Computed values

1. Pd7Pt2In3 (Fmmm): DFT (r2SCAN) energy above hull 16 meV/atom, cohesive energy 4.41 eV/atom, states at Fermi level 0.41 per eV per atom, unenhanced Sommerfeld coefficient 11.6 mJ/(mol K²), density 12.74 g/cm³, formation energy with spin-orbit coupling -0.460 eV/atom
2. Sr$_{11}$Al$_4$Sn$_3$ (Fm-3m): DFT (r2SCAN) energy above hull 11 meV/atom, cohesive energy 2.92 eV/atom, states at Fermi level 0.23 per eV per atom, unenhanced Sommerfeld coefficient 9.9 mJ/(mol K²), density 3.60 g/cm³, formation energy with spin-orbit coupling -0.483 eV/atom
3. cobalt(II) iodate (Co(IO3)2) (P2$_1$): DFT (r2SCAN) vibrational entropy (50 K) 20.7 J/(mol K), vibrational entropy (100 K) 64.8 J/(mol K), vibrational entropy (200 K) 145.8 J/(mol K), vibrational entropy (298 K) 210.6 J/(mol K), vibrational entropy (600 K) 346.5 J/(mol K), vibrational entropy (1000 K) 455.4 J/(mol K)
4. Ta$_2$MnFe$_3$ (P6$_3$/mmc): DFT (r2SCAN) energy above hull 26 meV/atom, cohesive energy 5.60 eV/atom, states at Fermi level 0.76 per eV per atom, unenhanced Sommerfeld coefficient 10.68 mJ/(mol K²), density 11.97 g/cm³, formation energy with spin-orbit coupling -0.085 eV/atom
5. PdAg (I4$_1$/amd): DFT (r2SCAN) energy above hull 0.0 meV/atom, cohesive energy 3.56 eV/atom, states at Fermi level 0.27 per eV per atom, unenhanced Sommerfeld coefficient 1.26 mJ/(mol K²), density 11.12 g/cm³
6. Ca$_5$Ag$_2$Si$_2$ (Cmce): DFT (r2SCAN) energy above hull 72 meV/atom, cohesive energy 3.22 eV/atom, states at Fermi level 0.53 per eV per atom, unenhanced Sommerfeld coefficient 11.25 mJ/(mol K²), density 3.28 g/cm³
7. La$_4$Co$_2$Ag$_5$ (P2/m): DFT (r2SCAN) energy above hull 97 meV/atom, cohesive energy 3.72 eV/atom, states at Fermi level 0.71 per eV per atom, unenhanced Sommerfeld coefficient 18.5 mJ/(mol K²), density 7.64 g/cm³
8. Sr3CaMg3 (Cmmm): DFT (r2SCAN) energy above hull 93 meV/atom, cohesive energy 1.79 eV/atom, states at Fermi level 0.78 per eV per atom, unenhanced Sommerfeld coefficient 12.88 mJ/(mol K²), density 2.26 g/cm³
9. Hf2TiN3 (I4/mmm): r2SCAN, harmonic, at constant volume harmonic heat capacity at 298 K by r2SCAN 116.4 J/(mol K)
10. Cr$_2$Rh$_5$ (C2/c): PBEsol+DMFT electronic heat capacity coefficient γ 26.719 mJ/(mol K²)
11. LiNbO3-type MgTiO3 (R3c): DFT (r2SCAN) isochoric heat capacity (50 K) 4.5 J/(mol K), isochoric heat capacity (100 K) 25.5 J/(mol K), isochoric heat capacity (200 K) 68.0 J/(mol K), isochoric heat capacity (298 K) 91.0 J/(mol K), isochoric heat capacity (600 K) 114.5 J/(mol K), isochoric heat capacity (1000 K) 121.0 J/(mol K) [measured: MgTiO3 (R-3): heat capacity = 91.19 J/(mol K) (298 K)]
12. BaCaSn (P-62m): DFT (r2SCAN) energy above hull 46 meV/atom, cohesive energy 3.24 eV/atom, states at Fermi level 0.013 per eV per atom, unenhanced Sommerfeld coefficient 0.09 mJ/(mol K²), density 4.28 g/cm³, formation energy with spin-orbit coupling -0.782 eV/atom
13. WRh$_2$Zn$_2$ (Cmmm): DFT (r2SCAN) energy above hull 131 meV/atom, cohesive energy 4.61 eV/atom, states at Fermi level 0.42 per eV per atom, unenhanced Sommerfeld coefficient 4.95 mJ/(mol K²), density 11.81 g/cm³, formation energy with spin-orbit coupling -0.245 eV/atom
14. NbMoCN (P-3m1), 2 + 2 superlattice: PBEsol+DMFT electronic heat capacity coefficient γ 6.960 mJ/(mol K²)
15. Sc4Si3Se (Cmcm): r2SCAN, harmonic ratio of the lowest phonon gap's upper edge to its lower (1 if there is no gap) by r2SCAN 1, zero-point energy by r2SCAN 43.5 meV per atom, vibrational entropy at 298 K by r2SCAN 200.0 J/(mol K)
16. Zr2AgSn (P4/mmm): DFT (r2SCAN) energy above hull 126 meV/atom, cohesive energy 4.69 eV/atom, states at Fermi level 0.85 per eV per atom, unenhanced Sommerfeld coefficient 8.04 mJ/(mol K²), density 8.10 g/cm³, formation energy with spin-orbit coupling -0.318 eV/atom
17. Ni4LaSr (F-43m, #216): PBEsol+DMFT electronic heat capacity coefficient γ 23.004 mJ/(mol K²)
18. SrCu$_2$Bi$_2$ (P2$_1$/m): r2SCAN+rVV10 energy above hull 107 meV/atom, cohesive energy 3.39 eV/atom, states at Fermi level 0.30 per eV per atom, unenhanced Sommerfeld coefficient 3.60 mJ/(mol K²), density 8.75 g/cm³, formation energy with spin-orbit coupling -0.303 eV/atom
19. MgWRh$_2$ (P4/mmm): DFT (r2SCAN) energy above hull 51 meV/atom, cohesive energy 5.47 eV/atom, states at Fermi level 0.55 per eV per atom, unenhanced Sommerfeld coefficient 5.16 mJ/(mol K²), density 11.65 g/cm³, formation energy with spin-orbit coupling -0.324 eV/atom
20. Co$_5$Si (110) (P4/mmm), 5.4 Å thick layer: PBEsol+DMFT electronic heat capacity coefficient γ 175.80 mJ/(mol K²)
21. ordered Hg$_{0.25}$Cd$_{0.75}$Te (P-43m): r2SCAN+rVV10 volume at 300 K 34.79 Å³/atom, density at 300 K 6.25 g/cm³, static bulk modulus 43 GPa, bulk modulus at 0 K 42 GPa, bulk modulus at 300 K 42 GPa, heat capacity at constant pressure at 300 K 48.8 J/(mol K)
22. CsEuMgS$_3$ (Cmcm): r2SCAN+rVV10 energy above hull 63 meV/atom, cohesive energy 4.14 eV/atom, states at Fermi level 0.32 per eV per atom, unenhanced Sommerfeld coefficient 4.44 mJ/(mol K²), density 3.86 g/cm³
23. YNb$_3$O$_6$ (P-62m): r2SCAN, harmonic ratio of the lowest phonon gap's upper edge to its lower (1 if there is no gap) by r2SCAN 1.13, zero-point energy by r2SCAN 72.5 meV per atom, vibrational entropy at 298 K by r2SCAN 155 J/(mol K)
24. tin ditelluride (SnTe2) (R-3m): r2SCAN+rVV10 energy above hull 49 meV/atom, cohesive energy 2.97 eV/atom, states at Fermi level 0.31 per eV per atom, unenhanced Sommerfeld coefficient 2.22 mJ/(mol K²), density 6.55 g/cm³, formation energy with spin-orbit coupling -0.150 eV/atom
25. Ba$_2$GaSn$_3$ (P3m1), element: Ga: r2SCAN, harmonic ratio of the lowest phonon gap's upper edge to its lower (1 if there is no gap) by r2SCAN 1, zero-point energy by r2SCAN 17.9 meV per atom, vibrational entropy at 298 K by r2SCAN 282.6 J/(mol K), mean frequency of Ga's vibrations by r2SCAN 115 cm⁻¹, mean force constant of Ga by r2SCAN 68 N/m, root-mean-square displacement of Ga along one axis at 0 K by r2SCAN 0.0547 Å
26. Ti$_3$Co$_2$In (P4/mmm): DFT (r2SCAN) energy above hull 42 meV/atom, cohesive energy 4.64 eV/atom, states at Fermi level 0.51 per eV per atom, unenhanced Sommerfeld coefficient 7.14 mJ/(mol K²), density 6.83 g/cm³
27. Ca$_2$RhGa$_6$ (C2/m): DFT (r2SCAN) energy above hull 69 meV/atom, cohesive energy 3.50 eV/atom, states at Fermi level 0.24 per eV per atom, unenhanced Sommerfeld coefficient 5.13 mJ/(mol K²), density 5.93 g/cm³
28. amorphous Al80Mg20 oxynitride with 9% N: r2SCAN+rVV10 (remark: a learned potential made the glass) vibrational entropy at 300 K 1.65 k_B per atom, zero-point energy 88.6 meV/atom
29. NaAg3O2 (Ibam): DFT (r2SCAN) isochoric heat capacity (50 K) 50.4 J/(mol K), isochoric heat capacity (100 K) 81.6 J/(mol K), isochoric heat capacity (200 K) 116.4 J/(mol K), isochoric heat capacity (298 K) 131.4 J/(mol K), isochoric heat capacity (600 K) 144.6 J/(mol K), isochoric heat capacity (1000 K) 147.6 J/(mol K)
30. KW$_2$O$_2$Br$_6$ (Immm): r2SCAN+U+rVV10 energy above hull 16 meV/atom, states at Fermi level 0.15 per eV per atom, unenhanced Sommerfeld coefficient 3.8 mJ/(mol K²), density 5.50 g/cm³, states at Fermi level with spin-orbit coupling 0.16 per eV per atom
31. B3P2Bi (P3m1): DFT (r2SCAN) lowest optical phonon at the zone centre (negative if imaginary) 53.08 cm⁻¹, mean linear thermal expansion coefficient at 300 K 3.805 10⁻⁶/K, mean Grüneisen parameter at 300 K 0.741, heat capacity at constant pressure at 300 K 102.48 J/(mol K), entropy at 298.15 K 100.80 J/(mol K)
32. SrPdGa$_3$ (I4mm): DFT (r2SCAN) energy above hull 29 meV/atom, cohesive energy 3.51 eV/atom, states at Fermi level 0.38 per eV per atom, unenhanced Sommerfeld coefficient 4.50 mJ/(mol K²), density 6.55 g/cm³